Crystal; Space group; Functional; Remark; Result
Hf2AlN MAX phase; -; OFR2; -; "unit cell volume 123.2 Å³; number of formula units Z 2; volume per atom 15.40 Å³"
MoTe4Br; P-1; PBE+D3(BJ); -; "unit cell volume 346.1 Å³; number of atoms in the cell 12"
rhombohedral Sb10Te3; R-3m; PET-OMat-S (machine-learned potential); -; unit cell volume (hexagonal axes, Z = 3) 1285 Å³
orthorhombic WInO4; Cmmm; SevenNet-0 (machine-learned potential); doubtful: it relaxed to a cell whose proportions differ from the given one's by over 8%; "unit cell volume 152.3 Å³; number of formula units Z 2"
orthorhombic PtCdSi; Pnma; r2SCAN; -; unit cell volume (12 atoms) 203.6 Å³
tetragonal PtNiCuAl3; P4mm; r2SCAN; -; "unit cell volume 78.20 Å³; number of atoms in the cell 6"
TaW3S5Te3; P3m1; SCAN+rVV10; -; unit cell volume (Z = 1) 249.5 Å³
tetragonal Cu2PS4; I-42m; WC; -; "unit cell volume (14 atoms) 261.9 Å³; volume per atom 18.71 Å³"
cubic sodium hydride; Fm-3m; PBEsol; -; unit cell volume (Z = 4) 110.0 Å³
tetragonal silver gallium diselenide; P42/m; r2SCAN; -; "unit cell volume 249.9 Å³; number of formula units Z 2; volume per atom 31.24 Å³"
orthorhombic Ti4Cu2Al3Pt; Amm2; PET-OMat-S (machine-learned potential); -; unit cell volume (20 atoms) 300.9 Å³
rhombohedral HfSnPtSe6; R3; rVV10; -; "unit cell volume (hexagonal axes) 688.3 Å³; number of atoms in the cell 27"